At the r²SCAN level, K3CuAg2C6 in C2/m shows a hole effective mass (harmonic mean over directions) of 1.204 m0, an ω_max(Γ) of the simulation cell of 2010 cm-1 and an alloy formation enthalpy from the P4/mmm parent compounds KCuC₂ and KAgC₂ of 1.108 meV/atom.
At the r²SCAN level, Ir₂Ni in #71 shows a shear modulus of 170 GPa, a modulus of elasticity of 435 GPa, a Poisson's ratio (μ) of 0.28, a ρ of 18.8 g cm⁻³, a K of 330 GPa and a universal elastic anisotropy (A_U) of 0.32.
At the r²SCAN level, VFeB6 in Pmn21 shows a net magnetization of 0.00 μ_B/atom.
According to r²SCAN, ordered CaMgSe₁.₅S₀.₅ in #38 has a conduction-band effective mass of 0.33 m0.
At the r2SCAN+rVV10 and r2SCAN level, Cd(OH)Cl in P63mc (remark: signs depend on the cell's orientation) shows a d15 coefficient of -14.2 pC/N, a d31 coefficient of 6.6 pC/N and a d33 coefficient of -27.0 pC/N.
At the r2SCAN+rVV10 level, the TaN(100) [Fm3̄m]/AgInTe₂(001) [I4̄2d] interface (remark: this method failed a lab check: work of separation) shows a work of separation of 0.998 J m-2.
According to r²SCAN, a self-trapped electron in BeMgSi₂P₄ in #82 (remark: no self-trapped carrier was found) has a polaron stabilization energy of 0.00 eV.
According to r2SCAN+rVV10, the TiSb₂(101) [I4/mcm]/NiSi₂(111) [Fm3̄m] interface has a work of separation of 1.57 J m-2, a closest atomic contact across the interface of 2.50 Å and a contact potential difference Φ(TiSb₂) − Φ(NiSi₂) of -0.302 eV.
According to HSE06, the F_Se defect in ordered ZnTe₀.₅Se₀.₅ in #8 (site 2a at 0.18 0 0.05) has a charge-state transition level (+/−) referenced to the VBM of 1.47 eV and a charge-state transition level (+/−) under the CBM of 0.63 eV.
At the r²SCAN level, ZrTi2NiIr2Al3 in Amm2 shows a shear modulus of 89.4 GPa, a modulus of elasticity of 229 GPa, a Poisson's ratio (μ) of 0.28, a ρ of 8.51 g cm⁻³, a K of 175 GPa and a universal elastic anisotropy (A_U) of 0.15.
At the vdW-DF-cx level, Pt₅Sc in #191 shows a DOS within ~0.2 eV of E_F of 0.758 states/eV per atom.
At the r2SCAN+rVV10 level, ErCsSiS₄ in #19 (remark: 4f levels left out) shows an E_hull of 0.0 meV/atom and a ρ of 4.16 g cm⁻³. In experiments on ErCsSiS4 (orthorhombic), the density is 4.085 g/cm³ (from X-ray cell).